First-principles data

vdW-DF-cx gives rhombohedral Ta2Zr2HfN5 (space group No. 166) a conventional cell volume (hexagonal axes, Z = 3) of 338.1 Å³.
PBEsol predicts that rhombohedral Ga4CuNi2Y (space group No. 166) has a cell volume (hexagonal axes) of 360.3 Å³ and a number of atoms in the cell of 24.
PBEsol predicts that trigonal Sn2MgO3 (space group No. 156) has a unit cell volume (6 atoms) of 93.53 Å³.
PBEsol gives monoclinic NaPS2 (space group No. 15) a unit cell volume (16 atoms) of 336.4 Å³.
PET-OMat-S (machine-learned potential) gives trigonal ScGaN2 (space group No. 156) a volume of the conventional unit cell of 52.91 Å³ and a number of formula units Z of 1.
PBEsol predicts that tetragonal SnCdSe2 (space group No. 123) has a unit-cell volume (4 atoms) of 96.75 Å³.
r2SCAN gives orthorhombic TiMgSrO4 (space group No. 39) a conventional cell volume of 337.7 Å³ and a number of formula units Z of 4.
r2SCAN predicts that rhombohedral MoMn6O12 (space group No. 148) has a unit cell volume (hexagonal axes) of 583.1 Å³, a number of atoms in the cell of 57 and a volume per atom of 10.23 Å³.